Simulation summary

Q: What does r2SCAN+rVV10 give for PdSb3 (space group Im-3)?
A: The E above hull is 35 meV per atom, the cohesive energy is 3.44 eV/atom, the electronic density of states at the Fermi level N(EF) is 0.54 per eV per atom, the unrenormalized Sommerfeld coefficient γ0 is 5.08 mJ/(mol K²), the volumetric mass density is 7.40 g/cm³ and the DFT+SOC formation energy is -0.225 eV/atom.

Task: estimate the r2SCAN, harmonic, at constant volume result for CaRh2Si (space group P63/mmc).
Answer: r2SCAN harmonic phonon heat capacity at 298 K 92.0 J/(mol K)

Q: What does r²SCAN give for Li3ScTi2Se6 (space group C2/m)?
A: The E above hull is 24 meV per atom, the cohesive energy is 4.31 eV/atom, the electronic density of states at the Fermi level N(EF) is 0.09 per eV per atom, the unrenormalized Sommerfeld coefficient γ0 is 2.5 mJ/(mol K²) and the volumetric mass density is 4.48 g/cm³.

Q: What does r2SCAN, harmonic give for Na2ZnS2 (space group Ibam)?
A: The ratio of upper to lower edge energy of the lowest-energy phonon gap with the r2SCAN meta-GGA (taken as 1 if gapless) is 1, the zero-point energy (r2SCAN) is 31.9 meV per atom and the r²SCAN-calculated S_vib at 298 K is 168.0 J/(mol K).

Task: estimate the r²SCAN result for Nd2Ni2Al (space group Immm).
Answer: E above hull 3 meV per atom, electronic density of states at the Fermi level N(EF) 0.68 per eV per atom, unrenormalized Sommerfeld coefficient γ0 8.05 mJ/(mol K²) and volumetric mass density 7.18 g/cm³

Task: estimate the r²SCAN result for PuCm2O6 (space group P-3m1).
Answer: cohesive energy 6.37 eV/atom, electronic density of states at the Fermi level N(EF) 0.35 per eV per atom, unrenormalized Sommerfeld coefficient γ0 0.99 ×10⁻⁴ k_B/K per atom, volumetric mass density 11.65 g/cm³, total magnetization 16 μB per formula unit and DFT+SOC formation energy -3.317 eV/atom

Q: What does PBEsol+DMFT give for 1T-niobium ditelluride (NbTe2) (space group P-3m1)?
A: The linear specific heat coefficient γ is 5.847 mJ/(mol K²).
Experiment gives NbTe2 (C2/m) a Sommerfeld coefficient of 3 mJ/(mol K²).

Task: estimate the r2SCAN+rVV10 result for Ag6TaNbS8 (space group P-4m2).
Answer: CV,m at 50 K 138 J/(mol K), CV,m at 100 K 235 J/(mol K), CV,m at 200 K 331 J/(mol K), CV,m at 298 K 365 J/(mol K), CV,m at 600 K 390 J/(mol K) and CV,m at 1000 K 395 J/(mol K)

Q: What does r²SCAN give for G-phase Hf6Co16Ge7?
A: The E above hull is 23 meV per atom, the cohesive energy is 5.25 eV/atom, the electronic density of states at the Fermi level N(EF) is 0.38 per eV per atom, the unrenormalized Sommerfeld coefficient γ0 is 25.8 mJ/(mol K²), the volumetric mass density is 11.02 g/cm³ and the DFT+SOC formation energy is -0.387 eV/atom.

Q: What does PBEsol+DMFT give for MgTiAuPt (space group F-43m)?
A: The linear specific heat coefficient γ is 8.212 mJ/(mol K²).

Task: estimate the PET-OMAD-S (machine-learned potential) result for trigonal barium disilicide (BaSi2) (space group P-3m1) (at 1 GPa).
Answer: lowest zone-center optical phonon frequency (negative if imaginary) 144.4 cm^-1, direction-averaged CLTE at 300 K 10.35 ppm/°C, α⊥c(300 K) 8.666 ppm/°C, c-axis coefficient of thermal expansion (CTE) at 300 K 13.72 ppm/°C, thermodynamic Grüneisen parameter γth at 300 K 1.086 and isobaric heat capacity at 300 K 68.73 J/(mol K)
Experiment gives BaSi2 (Pnma) at ambient pressure a linear thermal expansion coefficient of 8.2 10⁻⁶/K (293 to 923 K).

Q: What does r2SCAN+rVV10 give for a-Si25Te50Se25 (remark: a learned potential made the glass)?
A: The vibrational entropy S_vib at 300 K is 4.99 k_B per atom and the energy of zero-point motion is 30.5 meV per atom.

Q: What does PBEsol+DMFT give for the (001) surface of RuAl2 (space group I4/mmm) (8.4 Å film)?
A: The linear specific heat coefficient γ is 3.126 mJ/(mol K²).

Task: estimate the PBEsol+DMFT result for NiBiNO (space group P4/nmm) (at 12 GPa).
Answer: linear specific heat coefficient γ 2.312 mJ/(mol K²)

Q: What does r2SCAN+rVV10 give for C14H14CoN2O8 (space group P-1)?
A: The CV,m at 50 K is 66 J/(mol K), the CV,m at 100 K is 156 J/(mol K), the CV,m at 200 K is 285 J/(mol K), the CV,m at 298 K is 390 J/(mol K), the CV,m at 600 K is 628 J/(mol K) and the CV,m at 1000 K is 776 J/(mol K).

Task: estimate the r²SCAN result for LaIrO5 (space group P-1).
Answer: E above hull 147 meV per atom, cohesive energy 5.26 eV/atom, electronic density of states at the Fermi level N(EF) 0.15 per eV per atom, unrenormalized Sommerfeld coefficient γ0 2.45 mJ/(mol K²), volumetric mass density 6.61 g/cm³ and DFT+SOC formation energy -1.660 eV/atom

Task: estimate the r2SCAN+rVV10 result for amorphous Zr67Al33 oxide (remark: a learned potential made the glass).
Answer: vibrational entropy S_vib at 300 K 2.04 k_B per atom and energy of zero-point motion 75.0 meV per atom

Task: estimate the r²SCAN result for LaCuSi3 (space group Cmmm).
Answer: E above hull 82 meV per atom, cohesive energy 4.81 eV/atom, electronic density of states at the Fermi level N(EF) 0.22 per eV per atom, unrenormalized Sommerfeld coefficient γ0 2.65 mJ/(mol K²) and volumetric mass density 5.15 g/cm³

Task: estimate the PBEsol+DMFT result for Ru3CoNi2 (space group Pmmm).
Answer: linear specific heat coefficient γ 33.882 mJ/(mol K²)

Task: estimate the PBEsol+DMFT result for CaCuOSe (space group P4/nmm) (on the lattice of CaCuOTe).
Answer: linear specific heat coefficient γ 6.524 mJ/(mol K²)

Task: estimate the r²SCAN result for Sc11In9Ga4 (space group Cmmm).
Answer: E above hull 39 meV per atom, cohesive energy 3.77 eV/atom, electronic density of states at the Fermi level N(EF) 0.40 per eV per atom, unrenormalized Sommerfeld coefficient γ0 22.8 mJ/(mol K²) and volumetric mass density 5.90 g/cm³

Q: What does PBEsol+DMFT give for TaV2C2 (space group R-3m) (-0.8% biaxial strain in the (11-20) plane)?
A: The linear specific heat coefficient γ is 7.295 mJ/(mol K²).

Task: estimate the PBEsol+DMFT result for TiZrN2 (space group P-6m2).
Answer: linear specific heat coefficient γ 3.140 mJ/(mol K²)

Task: estimate the r²SCAN result for Ni55P23Ta17W5 amorphous alloy (remark: a learned potential made the glass).
Answer: density of states N(EF) 0.60 per eV per atom and bare band specific-heat coefficient γb 1.7 ×10⁻⁴ k_B/K per atom